Ag4CdSi2S7 (Cc), point defect P_Si, on the 4a site, fractional coordinates 0.14, 0.19, 0.72 by r2SCAN with HSE06 band edges => E(1+/0) - E_VBM 1.41 eV, E_CBM - E(1+/0) 0.97 eV, E(0/1-) - E_VBM 1.42 eV, E_CBM - E(0/1-) 0.96 eV
As2SO6 (P2_12_12), point defect Ge_As by DD-RSH-CAM (remark: further charges may be stable) => E(1+/1-) - E_VBM 2.98 eV, E_CBM - E(1+/1-) 4.48 eV
Er2MgSe4 (Fd-3m), point defect Ca_Er by HSE06 (remark: further charges may be stable; 4f levels left out) => E(0/1-) - E_VBM 0.09 eV, E_CBM - E(0/1-) 2.10 eV
NaSmSe2 (R-3m), point defect Zr_Sm by DD-RSH-CAM (remark: further charges may be stable; 4f levels left out) => E(1+/0) - E_VBM 2.44 eV, E_CBM - E(1+/0) 0.57 eV
rock-salt SrS (Fm-3m), point defect H_i by HSE06 => E(1+/1-) - E_VBM 2.24 eV, E_CBM - E(1+/1-) 1.20 eV
TlBiS2 (R-3m), point defect F_S by r2SCAN+rVV10 with HSE06 band edges => E(1+/0) - E_VBM 0.83 eV, E_CBM - E(1+/0) 0.00 eV
Li5TaO5 (C2/m), point defect V_Li, on the 2a site, fractional coordinates 0, 0, 0 by HSE06 => E(0/1-) - E_VBM 0.84 eV, E_CBM - E(0/1-) 4.53 eV
wurtzite-derived Mg2PN3, point defect Si_N, Wyckoff position 8b at (0.14, 0.2, 0.55) by HSE06 => E(0/1-) - E_VBM 2.45 eV, E_CBM - E(0/1-) 2.62 eV
M-type LuTaO4, point defect F_O, frac. coords [0.16, 0.29, 0.66], Wyckoff symbol 8f by HSE06 => E(1+/0) - E_VBM 4.75 eV, E_CBM - E(1+/0) 0.97 eV, E(0/1-) - E_VBM 4.92 eV, E_CBM - E(0/1-) 0.80 eV
monoclinic Ga2O3, Ca_Ga-Be_Ga associate by HSE06 => E(0/1-) - E_VBM 1.56 eV, E_CBM - E(0/1-) 2.62 eV, E(1-/2-) - E_VBM 1.84 eV, E_CBM - E(1-/2-) 2.35 eV
Cd4SeS3 (Pmn2_1), point defect S_i by HSE06 => E(2+/1+) - E_VBM 0.44 eV, E_CBM - E(2+/1+) 1.60 eV, E(1+/0) - E_VBM 0.50 eV, E_CBM - E(1+/0) 1.54 eV
RbLaW2O8 (C2/m), point defect W_La by HSE06 => E(0/2-) - E_VBM 4.13 eV, E_CBM - E(0/2-) 1.07 eV, E(2-/3-) - E_VBM 4.86 eV, E_CBM - E(2-/3-) 0.33 eV
Ag2CdSnSe2S2 (Fmm2), point defect Li_Cd by HSE06 => E(0/1-) - E_VBM 0.05 eV, E_CBM - E(0/1-) 0.86 eV
YSc2N3 (P-3m1), point defect Y_i by HSE06 (remark: further charges may be stable) => E(3+/2+) - E_VBM 0.91 eV, E_CBM - E(3+/2+) 0.00 eV, E(2+/1+) - E_VBM 0.91 eV, E_CBM - E(2+/1+) 0.00 eV, E(1+/0) - E_VBM 0.91 eV, E_CBM - E(1+/0) 0.00 eV
Mg3ZnO4 (Cm), interstitial O by HSE06 (remark: further charges may be stable) => E(1+/0) - E_VBM 0.68 eV, E_CBM - E(1+/0) 3.64 eV, E(0/2-) - E_VBM 3.14 eV, E_CBM - E(0/2-) 1.18 eV
stibioclaudetite (SbAsO3), point defect O_i by r2SCAN+rVV10 with HSE06 band edges => E(2+/1+) - E_VBM 0.47 eV, E_CBM - E(2+/1+) 4.03 eV, E(1+/0) - E_VBM 0.56 eV, E_CBM - E(1+/0) 3.93 eV, E(0/2-) - E_VBM 2.80 eV, E_CBM - E(0/2-) 1.69 eV